Simulation summary

compound  symmetry  method  result
Cd2STe  P-4m2  SCAN  cell volume V (4 atoms) 118.8 Å³
Ag6AlSb  Pmm2  PBE  cell volume V 148.6 Å³; number of formula units Z 1
Ag2HgSnSTe3  Cc  HISS  cell volume V (32 atoms) 995.9 Å³; volume per atom 31.12 Å³
Sb4SSeTe4  Pm  PET-OMat-S+D3(BJ) (machine-learned potential)  cell volume V 294.4 Å³; number of atoms in the cell 10
KSc2F7  Cmmm  r2SCAN  cell volume V 279.4 Å³; number of formula units Z 2
high-temperature cubic Ni3Sn  -  PET-OMat-S (machine-learned potential)  cell volume V 207.7 Å³; number of atoms in the cell 16; volume per atom 12.98 Å³
MgTl3  Pm-3m  r2SCAN  cell volume V 108.6 Å³; number of atoms in the cell 4; volume per atom 27.16 Å³
lead(II) sulfide  I4/mmm  r2SCAN+rVV10  cell volume V 227.8 Å³; number of formula units Z 4
IrGa3  Pnma  r2SCAN  cell volume V 258.9 Å³; number of formula units Z 4
CaNiHg  Pnma  PBE  cell volume V 251.8 Å³; number of atoms in the cell 12
BaSiN2  I-42d  HSE06  cell volume V (Z = 4) 229.1 Å³
HfTiNb8  Cmmm  HSE06  cell volume V 364.4 Å³; number of formula units Z 2